DFT results

crystal	space group	functional	formation energy [eV/atom]
Na2HoMoO4(PO4)	Ibca	r2SCAN	-2.72